Simulation summary

At the r²SCAN+U+rVV10 level, CrF4 (space group C2/c) shows a vibrational entropy (50 K) of 7.0 J/(mol K), a vibrational entropy (100 K) of 27.0 J/(mol K), a vibrational entropy (200 K) of 69.0 J/(mol K), a vibrational entropy (298 K) of 104.5 J/(mol K), a vibrational entropy (600 K) of 179.5 J/(mol K) and a vibrational entropy (1000 K) of 240.5 J/(mol K).
According to DFT (r2SCAN), La2BiNF (space group I-4m2) has an energy above hull of 42 meV/atom, a cohesive energy of 5.36 eV/atom, a states at Fermi level of 0.17 per eV per atom, an unenhanced Sommerfeld coefficient of 2.00 mJ/(mol K²), a density of 7.19 g/cm³ and a formation energy with spin-orbit coupling of -2.210 eV/atom.
At the r²SCAN+rVV10 level, NbS3-HP (space group P21/m) shows an isochoric heat capacity (50 K) of 12.4 J/(mol K), an isochoric heat capacity (100 K) of 39.6 J/(mol K), an isochoric heat capacity (200 K) of 74.0 J/(mol K), an isochoric heat capacity (298 K) of 86.4 J/(mol K), an isochoric heat capacity (600 K) of 96.0 J/(mol K) and an isochoric heat capacity (1000 K) of 98.4 J/(mol K).
According to DFT (PBEsol), ZrCu2In (space group Fm-3m) (external pressure of 8 GPa) has a lowest optical phonon at the zone centre (negative if imaginary) of 151.4 cm⁻¹, a mean linear thermal expansion coefficient at 300 K of 9.361 10⁻⁶/K, a mean Grüneisen parameter at 300 K of 1.802, a heat capacity at constant pressure at 300 K of 97.24 J/(mol K) and an entropy at 298.15 K of 139.96 J/(mol K).